Simulation summary

Formula & Symmetry & System & Method & Total magnetic moment per atom [μB per atom] \\
\hline
Cr2Ir & Fd-3m & - & r²SCAN & 0.00 \\
potassium ruthenium bismuth oxide KRuBi2O6 & #146 & -2.4% (0001) biaxial strain & r²SCAN & 0.27 \\
FeTe2O5Br & #14 & - & PBE0 & 0.00 \\
FePdSnGeS4 & Pc & - & r²SCAN+rVV10 & 0.00 \\